DFT results

With r2SCAN+rVV10, we obtain for Sn2Ca4O (I4_1/amd) a total spin moment per formula unit of 0.00 μB.
With r2SCAN, we obtain for Ba2C2S (P4/nmm) a net magnetic moment of 0.00 μB per formula unit.
With r2SCAN, we obtain for Ba3As2S8 (C2/c) a magnetic moment per formula unit of 0.00 μB.
With PBEsol, we obtain for Hg5Ag2Tl4Te8 (P-1) a magnetic moment per formula unit of 0.00 μB.
Calculations on Zr2MnLi2I12 (P312) with r2SCAN+rVV10 yield a total spin moment per formula unit of 0.00 μB.
With r2SCAN+rVV10, we obtain for MnBiO2F (Cc) a total magnetic moment of 0.00 μB/formula unit.
Calculations on Ru2Co5 (R-3m) with r2SCAN+rVV10 (remark: another spin order may be lower) yield a net magnetic moment per formula unit of 9.97 μB.
Calculations on Co3RuSi4 (R3) with WC (remark: doubtful: the smearing may have much effect on the result) yield a magnetic moment of 0.14 μB per formula unit.
Calculations on GaMn6LuGe5 (P6mm) with PBE (remark: another spin order may be lower) yield a magnetic moment of 11.32 μB/formula unit.
With OFR2, we obtain for IrCo3 (P6_3/mmc) a magnetic moment per formula unit of 4.97 μB.
With HSE06, we obtain for C14 HfMn2 (P63/mmc) (remark: in its own antiferromagnetic order) a magnetic moment of 0.00 μB per formula unit.
With PBEsol, we obtain for Ni2PtRh2Co3 (Cm) (remark: another spin order may be lower) a total magnetic moment of 7.92 μB per formula unit.
Calculations on Zn3HgS4 (Pmn2_1) with r2SCAN yield a net moment of 0.00 μB/formula unit.
Calculations on YCsS4 (P4/nbm) with r2SCAN+rVV10 yield a net moment of 0.00 μB/formula unit.
With r2SCAN, we obtain for MnCuGa2 (P4/mmm) a total magnetic moment per formula unit of 3.09 μB.
Calculations on Mn2SnO6 (P-31m) with r2SCAN+U yield a net magnetic moment of 6.00 μB/formula unit.